{"compound": "IrCoY₂", "space_group": "Fm3̄m", "method": "DFT-r2SCAN", "Co spin moment magnitude (with SOC) [μ_B]": 1.53}
{"compound": "TaMnRuPt", "space_group": "Pmmm", "method": "DFT-r2SCAN", "Mn spin moment magnitude (with SOC) [μ_B]": 3.62}